Computed values

Within DFT (LDA), Pb2TeS (space group R-3m, #166) is found to have a volume of the conventional unit cell (hexagonal axes) of 347.6 Å³ and a number of formula units Z of 3. Within DFT (r2SCAN), RbOH (space group Pbcm, #57) is found to have a unit cell volume (Z = 4) of 199.1 Å³ and a volume per atom of 16.59 Å³. NaSrFe2O6 (space group Fm-3m) was studied in DFT (r2SCAN), where its unit cell volume equals 426.0 Å³ and its number of formula units Z equals 4. Li3Al2 intermetallic (space group R-3m, #166) was studied in DFT (PBEsol), where its cell volume V (hexagonal axes, Z = 3) equals 238.1 Å³.